First-principles data

formula; symmetry; functional; result
La₃CaSe₄; Cmmm; r2SCAN+rVV10; "elastic constant C44 21.8 GPa; elastic constant C55 77.1 GPa; elastic constant C66 21.5 GPa"
HfZnSr₂Se₅; Cmc2₁; r2SCAN+rVV10; "elastic constant C44 24.5 GPa; elastic constant C55 35.4 GPa; elastic constant C66 30.5 GPa"
CoCrP₂; Pmc2₁; r2SCAN; "elastic constant C44 148 GPa; elastic constant C55 137 GPa; elastic constant C66 122 GPa"
VH₂P₃O₁₀; P2₁/c; r2SCAN+U; "elastic constant C44 26.2 GPa; elastic constant C55 20.4 GPa; elastic constant C66 34.0 GPa; elastic constant C15 -10.5 GPa; elastic constant C25 1.7 GPa; elastic constant C35 -12.8 GPa"
NaYbB₄H₁₆; C2/c; r2SCAN; "elastic constant C11 20.0 GPa; elastic constant C12 5.2 GPa; elastic constant C13 5.2 GPa; elastic constant C22 16.8 GPa; elastic constant C23 2.2 GPa; elastic constant C33 10.0 GPa"
Cr₂PdTe₄; Fd3̄m; r2SCAN+rVV10; "elastic constant C11 78.2 GPa; elastic constant C12 63.2 GPa; elastic constant C44 18.8 GPa"
Sr2ZnSbAs; Cmc21; r2SCAN+rVV10 and r2SCAN; "elastic constant C11 110 GPa; elastic constant C12 28.8 GPa; elastic constant C13 17.8 GPa; elastic constant C22 71.8 GPa; elastic constant C23 18.5 GPa; elastic constant C33 63.1 GPa"
RhBiSe; P2₁3; r2SCAN; "elastic constant C11 216 GPa; elastic constant C12 59.5 GPa; elastic constant C44 54.0 GPa"
Mn3Pd4Cu; Fmmm; r2SCAN; "elastic constant C44 97.9 GPa; elastic constant C55 55.1 GPa; elastic constant C66 99.3 GPa"
RuScSr₂O₆; C2/m; r2SCAN; "elastic constant C44 39.4 GPa; elastic constant C55 103 GPa; elastic constant C66 47.9 GPa; elastic constant C15 7.0 GPa; elastic constant C25 -21.1 GPa; elastic constant C35 -5.7 GPa"
MoNdBa₂O₆; P1̄; r2SCAN+U; "elastic constant C11 177 GPa; elastic constant C12 103 GPa; elastic constant C13 119 GPa; elastic constant C22 189 GPa; elastic constant C23 105 GPa; elastic constant C33 195 GPa"
Sr6Zn5Al; Cmmm; r2SCAN; "elastic constant C11 57.4 GPa; elastic constant C12 8.5 GPa; elastic constant C13 18.8 GPa; elastic constant C22 57.0 GPa; elastic constant C23 18.9 GPa; elastic constant C33 48.4 GPa"